{"formula": "L12 Mn3Sb", "xc": "DFT-r2SCAN", "E above hull [meV atom⁻¹]": 57, "E_coh [eV per atom]": 3.13, "Fermi-level density of states [per eV per atom]": 0.75, "bare electronic specific heat coefficient γ [mJ/(mol K²)]": 7.08, "ρ_calc [g cm⁻³]": 7.31, "formation energy with SOC [eV per atom]": -0.074}
{"formula": "CoPtSi4", "sg": "P4/mmm", "xc": "PBEsol+DMFT", "linear specific heat coefficient γ [mJ/(mol K²)]": 3.066}
{"formula": "AlGa2Ge5Ti4", "sg": "I-4m2", "xc": "DFT-r2SCAN", "E above hull [meV atom⁻¹]": 26, "E_coh [eV per atom]": 4.40, "Fermi-level density of states [per eV per atom]": 0.46, "bare electronic specific heat coefficient γ [mJ/(mol K²)]": 13.0, "ρ_calc [g cm⁻³]": 6.27}
{"formula": "ordered InSb0.25As0.75", "sg": "P-43m", "xc": "r²SCAN+rVV10", "isochoric heat capacity CV at T = 50 K [J/(mol K)]": 19.8, "isochoric heat capacity CV at T = 100 K [J/(mol K)]": 35.2, "isochoric heat capacity CV at T = 200 K [J/(mol K)]": 45.2, "isochoric heat capacity CV at T = 298 K [J/(mol K)]": 47.6, "isochoric heat capacity CV at T = 600 K [J/(mol K)]": 49.4, "isochoric heat capacity CV at T = 1000 K [J/(mol K)]": 49.6}